SrPd2SbAs (space group I4/mmm); r²SCAN; real dielectric function ε$_1$(633 nm): -2.4; imaginary permittivity ε″ at 633 nm: 9.5
RhPt$_2$Zn$_4$ (space group I4/mmm, #139); r²SCAN; real dielectric function ε$_1$(633 nm): -3.6; imaginary permittivity ε″ at 633 nm: 21
Hf6C5 (space group C2/m); r²SCAN; real dielectric function ε$_1$(633 nm): 7.4; imaginary permittivity ε″ at 633 nm: 14
Ag$_4$ZnGa$_7$ (space group P-3m1, #164); r²SCAN; real dielectric function ε$_1$(633 nm): -28; imaginary permittivity ε″ at 633 nm: 23
Li3Ba2HgSb4 (space group P-4m2); r2SCAN+rVV10; real dielectric function ε$_1$(633 nm): 7.8; imaginary permittivity ε″ at 633 nm: 7.6
FeNi (space group P-6m2, #187); r²SCAN; real dielectric function ε$_1$(633 nm): -7.9; imaginary permittivity ε″ at 633 nm: 20
CuAu$_2$Zn (space group P4/mmm, #123); r²SCAN; real dielectric function ε$_1$(633 nm): -13; imaginary permittivity ε″ at 633 nm: 5.0
VFeRh$_4$Zn$_2$ (space group P4/mmm, #123); r²SCAN; real dielectric function ε$_1$(633 nm): 7.7; imaginary permittivity ε″ at 633 nm: 37
BaAg2O3 (space group Pmmn); r²SCAN; real dielectric function ε$_1$(633 nm): 1.9; imaginary permittivity ε″ at 633 nm: 1.4
Ba2RhAu3In4 (space group P-4m2); r²SCAN; real dielectric function ε$_1$(633 nm): -10; imaginary permittivity ε″ at 633 nm: 15
Nb$_2$PtAu$_2$ (space group Immm, #71); r²SCAN; real dielectric function ε$_1$(633 nm): 1.3; imaginary permittivity ε″ at 633 nm: 25
Y$_6$C$_2$AsSe$_3$ (space group C2/m, #12); r²SCAN; real dielectric function ε$_1$(633 nm): 9.4; imaginary permittivity ε″ at 633 nm: 5.8
ZrNb4 (space group C2/m); r²SCAN; real dielectric function ε$_1$(633 nm): -5.7; imaginary permittivity ε″ at 633 nm: 14
ZrAu$_2$Zn (space group Pmmn, #59); r²SCAN; real dielectric function ε$_1$(633 nm): -2.7; imaginary permittivity ε″ at 633 nm: 16
CaAu$_5$Ge$_2$ (space group Immm, #71); r²SCAN; real dielectric function ε$_1$(633 nm): -7.2; imaginary permittivity ε″ at 633 nm: 21
BaNiGa$_6$ (space group P4/mmm, #123); r²SCAN; real dielectric function ε$_1$(633 nm): -0.64; imaginary permittivity ε″ at 633 nm: 19
Sc$_2$AsSe (space group P4/mmm, #123); r²SCAN; real dielectric function ε$_1$(633 nm): 5.3; imaginary permittivity ε″ at 633 nm: 6.0
Ba2MgIn2 (space group C2/m); r²SCAN; real dielectric function ε$_1$(633 nm): 1.4; imaginary permittivity ε″ at 633 nm: 16
LaGeSb (space group Cmcm, #63); r2SCAN+rVV10; real dielectric function ε$_1$(633 nm): 3.0; imaginary permittivity ε″ at 633 nm: 13
LaPd$_2$Au (space group P4/mmm, #123); r²SCAN; real dielectric function ε$_1$(633 nm): 0.89; imaginary permittivity ε″ at 633 nm: 17
Sr$_2$Ir$_2$InSn$_3$ (space group Cm, #8); r²SCAN; real dielectric function ε$_1$(633 nm): -0.69; imaginary permittivity ε″ at 633 nm: 13
PtCuAuIn (space group I-4m2, #119); r²SCAN; real dielectric function ε$_1$(633 nm): -5.4; imaginary permittivity ε″ at 633 nm: 11
Y$_3$Sb$_2$S (space group Immm, #71); r2SCAN+rVV10; real dielectric function ε$_1$(633 nm): 8.6; imaginary permittivity ε″ at 633 nm: 6.7
Nb14RhIr (space group Cmmm); r²SCAN; real dielectric function ε$_1$(633 nm): -12; imaginary permittivity ε″ at 633 nm: 28
Sr3IrGa (space group Pmmn); r²SCAN; real dielectric function ε$_1$(633 nm): -2.9; imaginary permittivity ε″ at 633 nm: 9.1
Ba$_2$PtGe (space group P2$_1$/m, #11); r²SCAN; real dielectric function ε$_1$(633 nm): 4.3; imaginary permittivity ε″ at 633 nm: 10
Y$_4$GeTe$_3$ (space group Cmmm, #65); r2SCAN+rVV10; real dielectric function ε$_1$(633 nm): 5.5; imaginary permittivity ε″ at 633 nm: 7.2
Y$_2$CTe (space group R3m, #160); r²SCAN; real dielectric function ε$_1$(633 nm): 9.7; imaginary permittivity ε″ at 633 nm: 10